Simulation summary

formula & symmetry & theory & mean atomic volume [Å³ per atom] \\
\hline
orthorhombic CuAsO$_3$ & Pnna & r²SCAN & 17.7 \\
orthorhombic Zr$_3$Si$_2$As$_4$ & Pmmn & r²SCAN & 18.4 \\